Computed values

[r²SCAN] BiMoO4 in P2/c: volume of the unit cell = 156.1 Å³, number of atoms in the cell = 12, volume per atom = 13.01 Å³